Crystal  Symmetry  Functional  Remark  Enthalpy of mixing ΔH_mix from the Fm-3m end members Na2Se and Na2S [meV atom⁻¹]
Na8SeS3  #221  HSE06  doubtful: it includes the strain energy of another functional's geometry  3.637